{"formula": "ZrNbO4F", "sg": "P2221", "xc": "DFT-r2SCAN", "ν of the strongest IR band [cm⁻¹]": 478, "integrated intensity of the strongest infrared absorption band [km/mol]": 1775, "total IR intensity [km/mol]": 9785, "frequency of the highest polar LO mode [cm⁻¹]": 930}